Laboratory data

When CoSb2O6 (trirutile, P42/mnm, Z = 2) is measured, the unit cell volume is 199.1 Å³, or 11.06 Å³ per atom. Researchers measured ZnK2P2O7 (P42/mnm, Z = 4) and found that its unit cell volume is 699.6 Å³, or 14.57 Å³ per atom.